DFT results

Compound	Space group	Case	Theory	Remark	Result
Ag2Mo3OSe6	P-62m	-	r2SCAN	-	Ag 4d contribution to N(EF) in states per eV per Ag atom 0.004; Mo 4d contribution to N(EF) in states per eV per Mo atom 0.15; O 2p contribution to N(EF) in states per eV per O atom 0.079; Se 4p contribution to N(EF) in states per eV per Se atom 0.052
TmMoO4F	C2/m, #12	Mo-on-Tm antisite	r2SCAN with HSE06 band edges	further charges may be stable	ZPL of the conduction-band-to-defect transition (initial charge state +2) 2.90 eV; Franck–Condon relaxation energy on electron trapping by the +2 charge state 0.76 eV; ⟨ħω⟩ (e⁻ capture, initial q = +2) 88 meV; Huang–Rhys factor S (lower bound, electron capture, q = +2) 8.6; classical nonradiative multiphonon (NMP) barrier for electron capture in charge state +2 1.51 eV; luminescence band maximum for radiative capture of an electron by the defect with charge +2 2.14 eV
YAg2Al5	Immm, #71	-	r2SCAN	-	width of the photon-energy range with hyperbolic dispersion 0.00 eV; mean ε2 over 800–2500 nm (interband only, no Drude term) 37
CaCoP4O12	C2/c	-	r2SCAN+U	-	average phonon frequency of the Ca atoms 231 cm^-1; average phonon frequency of the Co atoms 200 cm^-1; average phonon frequency of the P atoms 641 cm^-1; average phonon frequency of the O atoms 527 cm^-1